The (201) face of YCo₄Si (Cmmm, orthorhombic) was studied in DFT (r2SCAN), where its surface energy γ equals 1.93 J/m^2.

Within r2SCAN+U, the (211) face of NdCu₃Fe₄O₁₂ (Im3̄, cubic) (remark: may be polar) is found to have a surface energy γ of 1.50 J/m^2.

The (100) face of TlAuGeTe₃ (P4/mcc, tetragonal) was studied in DFT (r2SCAN), where its surface energy γ equals 0.15 J/m^2.

The (001) face of BaCoS₂ (P1̄, triclinic) (BaCoS₂ termination above BaCoS₂, pattern: 2 of 2 that end so) was studied in DFT (r2SCAN), where its surface energy γ equals 0.55 J/m^2.

Within r2SCAN+rVV10, the (112) face of Pb₂Te₃ (C2/c, monoclinic) is found to have a surface energy γ of 0.42 J/m^2.

The (100) face of Pt₅Ag₆ (C2/m, monoclinic) (9.1-Å-thick slab) was studied in r2SCAN+SOC (remark: doubtful: it includes the strain energy of another functional's geometry), where its surface energy γ equals 1.67 J/m^2.

Within DFT (r2SCAN), the (110) face of Ba₂SrSi₄ (P4₂/mnm, tetragonal) is found to have a surface energy γ of 0.65 J/m^2.

The (010) face of Ni₃Cu (C2/m, monoclinic) (4.9-Å-thick slab) was studied in DFT-PBEsol, where its surface energy γ equals 2.57 J/m^2.

Within r2SCAN+rVV10, the (20-1) surface of PtIn31Te16Se32 (Cm) is found to have a surface energy γ of 0.49 J/m^2.

The (111) face of β-MnNi (a half-occupied layer of Ni termination above Mn) was studied in DFT (r2SCAN), where its surface energy γ equals 2.28 J/m^2.

Within hybrid DFT (HSE06), the (010) face of MnFe₃Co (Imm2, orthorhombic) (5.2-Å-thick slab) (remark: doubtful: it includes the strain energy of another functional's geometry) is found to have a surface energy γ of 0.69 J/m^2.

The (010) face of Ba₃ThSe₇ (Imm2, orthorhombic) was studied in r2SCAN+rVV10, where its surface energy γ equals 0.50 J/m^2.

The (112̄0) face of MoTe (P6₃/m, hexagonal) was studied in r2SCAN+rVV10, where its surface energy γ equals 0.19 J/m^2.

The (100) face of CoSn₂O₅ (Cmcm, orthorhombic) (a half-occupied layer of CoSn₂O₅ termination above CoSn₂O₅) was studied in r2SCAN+U, where its surface energy γ equals 0.98 J/m^2.

Within DFT (r2SCAN), the (102) face of TiNbO₄ (I4̄m2, tetragonal) is found to have a surface energy γ of 0.99 J/m^2.

The (112̄0) face of YNi₄GaAl₂ (R3̄m, rhombohedral) (6.0-Å-thick slab) was studied in DFT (LDA) (remark: doubtful: it includes the strain energy of another functional's geometry), where its surface energy γ equals 1.91 J/m^2.

The (100) face of Hf₄CrNi₃As₄ (Pm, monoclinic) was studied in DFT (r2SCAN), where its surface energy γ equals 1.75 J/m^2.

Within DFT (r2SCAN), the (021) surface of LiSbSe2 (Cm) is found to have a surface energy γ of 0.20 J/m^2.

Within DFT (r2SCAN), the (100) face of orthorhombic gadolinium aluminate is found to have a surface energy γ of 1.75 J/m^2.

The (310) surface of Mg2GeO4 (Fd-3m) was studied in DFT (r2SCAN), where its surface energy γ equals 1.86 J/m^2.

The (101̄10) face of Ti₅CN₄ (R3̄m, rhombohedral) (Ti₅CN₄ termination above Ti₅CN₄) was studied in DFT (r2SCAN), where its surface energy γ equals 1.56 J/m^2.

The (100) surface of Sc12Ni5In (Immm) (no spin) was studied in DFT (r2SCAN), where its surface energy γ equals 1.28 J/m^2.

Within hybrid DFT (HSE06), the (100) face of LaCoGeN (P4/nmm, tetragonal) (7.6-Å-thick slab) (remark: doubtful: it includes the strain energy of another functional's geometry) is found to have a surface energy γ of 1.49 J/m^2.

The (211) face of RaZrO₃ (Pm3̄m, cubic) was studied in DFT (r2SCAN), where its surface energy γ equals 1.32 J/m^2.